Computed values

| Crystal | Symmetry | Functional | Result |
|---|---|---|---|
| BiCdS2Cl | Pnma | DFT-r2SCAN | mean Bader atomic volume of bismuth 23.0 Å3; mean Bader atomic volume of cadmium 16.7 Å3; mean Bader atomic volume of sulfur 26.4 Å3; mean Bader atomic volume of chlorine 28.5 Å3 |
| Y2PtSi2 | C2/m | DFT-r2SCAN | mean Bader atomic volume of yttrium 15.7 Å3; mean Bader atomic volume of platinum 25.5 Å3; mean Bader atomic volume of silicon 21.5 Å3 |